Calculated properties

When In₂Au₂Sc₃ in #65 is calculated with r²SCAN, the energy of formation is -0.7 eV/atom.
We ran SevenNet-0 (machine-learned potential) on TaIrAl in P-62m and found that its energy of formation is -0.7 eV/atom.